Compound & Space group & Case & measured & Functional & Bulk modulus B$_0$ [GPa] \\
\hline
tetragonal CrNi$_9$Zn$_2$ & P4/mmm & - & - & DFT-r2SCAN & 194 \\
monoclinic CaLaZnTaO$_6$ & Cm & - & - & DFT-r2SCAN & 158 \\
rhombohedral Zr$_2$B & R$\bar{3}$m & - & - & DFT-r2SCAN & 125 \\
hexagonal ScAl$_2$B$_6$ & P6/mmm & - & - & DFT-r2SCAN & 199 \\
monoclinic Sr$_3$Ni$_2$In$_3$ & C2/m & - & - & DFT-r2SCAN & 39 \\
PtBeSi & Pnma & - & - & DFT-r2SCAN & 178 \\
D019 Co$_3$Pt & - & - & - & DFT-r2SCAN & 229 \\
rhombohedral In$_2$Al$_5$As$_4$Bi$_3$ & R3m & - & - & DFT-PBEsol & 52 \\
hexagonal erbium & P6$_3$/mmc & - & bulk modulus 44.4 GPa (hexagonal) & DFT-r2SCAN & 44 \\
triclinic CdAuF$_5$ & P$\bar{1}$ & constrained to the CaAuF$_5$ lattice & - & DFT-r2SCAN & 21 \\
Li2SnO3 & Cmc21 & - & - & SevenNet-0+D3(BJ) (machine-learned potential) & 65 \\
tetragonal Y$_2$RhPd$_3$Ge$_4$ & P$\bar{4}$m2 & - & - & DFT-r2SCAN & 132 \\
hexagonal Ba₂AgCuAs₂ & P6̄m2, No. 187 & - & - & SevenNet-0 (machine-learned potential) & 43 \\
orthorhombic Ni$_9$Fe$_2$Sn & Immm & - & - & DFT-PBEsol & 208 \\
rhombohedral W$_4$Mo$_3$ & R3m & - & - & MACE-MPA-0 (machine-learned potential) & 343 \\
tetragonal Sr$_2$Cu$_4$GeP$_3$ & P$\bar{4}$m2 & - & - & DFT-r2SCAN & 91 \\
tetragonal Cu$_4$TiSe$_4$ & I$\bar{4}$2m & - & - & DFT-r2SCAN & 69 \\
cubic CaZrRh$_4$ & F$\bar{4}$3m & - & - & DFT-r2SCAN & 177 \\
tetragonal LaLuV$_2$O$_8$ & I$\bar{4}$m2 & - & - & HISS & 133 \\
La2(SO4)(SeO3)2 & C2/c & - & - & DFT-r2SCAN & 61 \\
C15 ZrFe$_2$ & Fd$\bar{3}$m & - & bulk modulus 148.2 GPa & r2SCAN+D4 & 136 \\
monoclinic Ba$_4$PbC$_3$ & C2/m & - & - & DFT-r2SCAN & 33 \\
orthorhombic molybdenum digermanide & Pnma & - & - & DFT-PBEsol & 176 \\
ZnNiTiO4 & Imma & - & - & r2SCAN+U & 182 \\
Ti2Re & I4/mmm & - & - & DFT-PBEsol & 168 \\
Rb3V5O14 & P31m & - & - & DFT-r2SCAN & 42 \\
KCuSe & P63/mmc & - & - & DFT-r2SCAN & 40 \\
tetragonal TaNb$_2$ & I4/mmm & - & - & DFT-r2SCAN & 185 \\
Bi3SbTe6 & P21/m & - & - & r2SCAN+rVV10 & 26 \\
hexagonal MgGa$_2$ & P6/mmm & - & - & DFT-PBEsol & 55 \\
Y2MnO2Se2 & P-4m2 & - & - & DFT-r2SCAN & 77 \\
orthorhombic Sc$_3$Hf$_2$TaCo$_6$ & Cmmm & constrained to the Sc$_3$Hf$_2$TaIr$_6$ lattice & - & DFT-PBEsol & 83 \\